[r²SCAN] RhNi4Nb (111) in F-43m, 3 Ni termination above Rh: work function = 4.7 eV
[RPA@r2SCAN] Al2MoNb3B2 in P3m1: formation energy from the elements = -0.4 eV atom⁻¹
[r2SCAN+rVV10 with HSE06 band edges] Cu2CdGeTe3S in Cm, Ge vacancy: number of unpaired spins in charge state -2 = 2, number of unpaired spins in charge state -3 = 1
[LDA] V2CdS6 in C2/m: computed energy band gap = 0.0 eV
[rev-vdW-DF2] TbLaSbS in R3m: formation energy from the elements = -1.7 eV atom⁻¹
[HSE06+SOC] Mg4Te3S in Pmm2, conduction-band electrons: maximum PF/τ at 600 K with a Seebeck coefficient of at least 100 μV/K in magnitude = 5.6 ×10¹⁰ W/(m K² s), maximum PF/τ at 900 K with a Seebeck coefficient of at least 100 μV/K in magnitude = 11 ×10¹⁰ W/(m K² s)
[HSE06+SOC] Bi2LaLi3 in P-3m1, holes: peak τ-scaled power factor σS²/τ at 300 K = 2.9 ×10¹⁰ W/(m K² s), peak τ-scaled power factor σS²/τ at 600 K = 12 ×10¹⁰ W/(m K² s), peak τ-scaled power factor σS²/τ at 900 K = 28 ×10¹⁰ W/(m K² s)
[HSE06] SnCs4Ge3Br12 in Im-3m: computed energy band gap = 0.8 eV
[r²SCAN] BaAgZn2 in Pmmn: average Bader charge of Ba = 1.18 e, average Bader charge of Ag = -0.73 e, average Bader charge of Zn = -0.23 e
[r2SCAN+U] Mn2FeV3(PO4)6 in P1: electron effective mass mn* (density of states) = 18 mₑ, effective density of states at the conduction band edge at 300 K = 2e+21 cm^-3, energy difference from the first conduction band to the next with the same spin = 0.00 eV, hole DOS effective mass = 16 mₑ, effective valence band density of states (300 K) = 1.6e+21 cm^-3, spacing between the uppermost valence band and the next one of like spin = 0.20 eV
[r²SCAN] TiHfN2 in P4/mmm: Hf 5d contribution to N(EF) in states per eV per Hf atom = 0.33, Ti 3d contribution to N(EF) in states per eV per Ti atom = 1.01, N 2p contribution to N(EF) in states per eV per N atom = 0.11
[r2SCAN+rVV10] ZrFeKSe3 in P2_1/m: energy above hull (E_hull) = 0.0 meV/atom, atomisation energy per atom = 4.58 eV atom⁻¹, ρ = 4.72 g/cm³
[r²SCAN] Co2VTi in P4/mmm: magnetization M = 0.7 μB per atom
[r²SCAN] SnPbSr2Li4 in Pmm2: interband contribution to ε2 at 3 eV = 10, interband contribution to ε2 at 5 eV = 3.5
[r2SCAN+rVV10] InHgSI in P3m1: energy separation between the two highest valence bands = 0.00 eV
[PET-OMat-S (machine-learned potential)] Mg2SrN2 in P-3m1, [1-100] axis strained uniaxially by -1.5%: V/N = 15 Å3/atom
[r2SCAN+D3(BJ)] Al2VCl8 in C2/c: unit-cell edge length a = 16.90 Å, lattice parameter b = 7.553 Å, unit-cell parameter c = 11.62 Å
[SevenNet-0 (machine-learned potential)] PbHf3O in Cmcm (remark: without LO-TO splitting): ω_max(Γ) = 410 1/cm
[r2SCAN+rVV10] amorphous Ge5S81Te14 (remark: a learned potential made the glass): mass density = 2.80 g/cm³
[r2SCAN+rVV10 with HSE06 band edges] Fm-3m Na2Se(111) on P21/c As2Se3(010): valence band offset of Na2Se with respect to As2Se3 = 0.156 eV, conduction band offset of Na2Se with respect to As2Se3 = 1.14 eV
[PET-OMAD-S (machine-learned potential)] PbSiS2Se2 in C2: G_VRH = 7.66 GPa, Hill Young's modulus EH = 19.00 GPa, Poisson's ratio (Voigt–Reuss–Hill average) = 0.241, longitudinal acoustic velocity (polycrystalline average) = 2.203 km/s, vt (polycrystal) = 1.287 km/s, ΘD (elastic) = 141.0 K
[r²SCAN] LaRh2As2 in C2/m: zz component of the As electric-field-gradient tensor in its principal axis system = 14.8 ×10²¹ V/m², As quadrupolar asymmetry parameter ηQ = 0.23, As quadrupolar coupling constant CQ (absolute value) = 112 MHz, highest NQR transition frequency for As = 56.3 MHz
[r²SCAN] MnCo3Ga4 in P4/mmm: average Bader charge of Mn = 0.29 e, average Bader charge of Co = -0.33 e, average Bader charge of Ga = 0.18 e
[HSE06] NiRhMo2 in Pmmm (remark: doubtful: it includes the strain energy of another functional's geometry): formation energy from the elements = 0.0 eV atom⁻¹
[r²SCAN] Ca3Zn2Ga9 in Immm: V/N = 19 Å3/atom
[r²SCAN] AsPO5 in P2_12_12_1, temperature: 600 K: median speed of heat-carrying phonons along the highest-κ direction = 3.3 km/s, median relaxation time of heat-carrying phonons along the highest-κ direction = 3.8 ps
[r2SCAN+rVV10 with HSE06 band edges] Cd2SeS in P3m1, S_Cd defect, 1b site (1/3, 2/3, 0.48), under the growth conditions most favorable for the defect: defect formation energy at mid-gap = 2.06 eV
[r2SCAN+rVV10] C2H6BaN4O5 in P2_1/c: energy above hull (E_hull) = 157 meV/atom, atomisation energy per atom = 4.60 eV atom⁻¹, ρ = 2.71 g/cm³
[HSE12] Al2Si2SbP in Pm, superlattice with 1/1 periodicity: computed energy band gap = 1.2 eV
[r2SCAN with HSE06 band edges] β-TaLi3O4, N_O defect, at (0.17, 0.38, 0.86), Wyckoff 8f: zero-phonon line for electron capture in charge state 0 = 4.11 eV, relaxation energy for electron capture in charge state 0 = 1.37 eV, ⟨ħω⟩ (e⁻ capture, initial q = 0) = 67 meV, HR factor S, lower limit (e⁻ capture, charge state 0) = 20.4, classical barrier for nonradiative electron capture in the 0 charge state = 1.37 eV, peak photon energy emitted if electron capture by the 0 charge state is radiative = 2.74 eV
[r²SCAN] Au2PdLa5 in Pbam: bare Drude plasma energy = 2.38 eV, minimum unscreened plasma energy over polarizations = 2.05 eV, lowest plasmon frequency = 11.43 eV, −Re(ε)/Im(ε) at a wavelength of 633 nm = 0.64, opaque-surface solar absorptance α_sol = 35 %, luminous transmittance of a 10 nm thick film = 33 %
[HSE06+SOC] Ge7Si9 in Pm: σ/τ (undoped, 600 K) = 0.00068 ×10¹⁸ per Ω m s, σ/τ (undoped, 900 K) = 0.030 ×10¹⁸ per Ω m s